First-principles data

## ordered Ga$_{0.875}$Al$_{0.125}$As in #216
r2SCAN results
energy above the convex hull: 1 meV/atom
energy of cohesion: 3.38 eV per atom
ρ: 5.08 g/cm^3